Simulation summary

InGa5Sb3As3 (P3m1) was studied in PET-MAD-S 1.6 (machine-learned potential), where its enthalpy of formation equals -0.29 eV atom⁻¹. Within DFT-LDA, ScIn2AlN4 (Pmm2) is found to have an enthalpy of formation of -0.85 eV atom⁻¹. Within r2SCAN+rVV10, K4TlBr5 (Immm) is found to have an enthalpy of formation of -1.77 eV atom⁻¹. cubic struvite analogue CsMgAsO4·6H2O was studied in r²SCAN, where its enthalpy of formation equals -1.37 eV atom⁻¹. Within r²SCAN, GdAuOS (Cmme) is found to have an enthalpy of formation of -2.14 eV atom⁻¹. Within r²SCAN, CaPd4Si2 (P4_2/mnm) is found to have an enthalpy of formation of -0.77 eV atom⁻¹. Within GGA-PBEsol, Cd2TiSe2S2 (Fmm2) is found to have an enthalpy of formation of -0.74 eV atom⁻¹. Within optPBE-vdW, Nb2MnAu9 (P4/mmm) (remark: doubtful) is found to have an enthalpy of formation of 0.13 eV atom⁻¹. Within r²SCAN, Rb2Li2SSe (P4mm) is found to have an enthalpy of formation of -1.40 eV atom⁻¹. Within r²SCAN, CrTe (Fm-3m) is found to have an enthalpy of formation of -0.36 eV atom⁻¹. Within GGA-PBEsol, InGa2AlP4 (Amm2) (remark: doubtful: two programs disagree under PBEsol) is found to have an enthalpy of formation of -0.38 eV atom⁻¹. Within r2SCAN+rVV10, K12O3SI4 (Im-3m) is found to have an enthalpy of formation of -1.41 eV atom⁻¹. TiSi2O6 (P-31m) was studied in RPA@r2SCAN, where its enthalpy of formation equals -2.97 eV atom⁻¹. Within r²SCAN, TiCuAu2 (Pmmm) is found to have an enthalpy of formation of -0.29 eV atom⁻¹. Sr-122 (I4/mmm) was studied in revPBE+D3, where its enthalpy of formation equals -0.59 eV atom⁻¹. AgCuIn (I4/mmm) was studied in GGA-PBEsol, where its enthalpy of formation equals 0.06 eV atom⁻¹. LiCrGe2O6 (R-3) was studied in r2SCAN+U, where its enthalpy of formation equals -2.05 eV atom⁻¹. LiAgSe (R-3m) was studied in r2SCAN+D4, where its enthalpy of formation equals -0.73 eV atom⁻¹. V2Re (I4/mmm) was studied in r²SCAN, where its enthalpy of formation equals -0.39 eV atom⁻¹. N4Te6 (F-43m) (no spin) was studied in r2SCAN+rVV10, where its enthalpy of formation equals 0.89 eV atom⁻¹. Ac2FeAlO6 (P4/mbm) was studied in r2SCAN+U, where its enthalpy of formation equals -3.26 eV atom⁻¹. LaCoRuO6 (P312) was studied in r2SCAN+U, where its enthalpy of formation equals -1.88 eV atom⁻¹. Within HSEsol, hafnium tin carbide MAX phase is found to have an enthalpy of formation of -0.90 eV atom⁻¹. AgInTeSe (I2_12_12_1) was studied in r2SCAN+rVV10, where its enthalpy of formation equals -0.40 eV atom⁻¹.